DFT results

## monoclinic chromic chloride
r²SCAN results
spin moment of Cr: 2.72 μB
lab value: CrCl3 (hexagonal): ordered moment 2.7 μB (for Cr, neutron diffraction)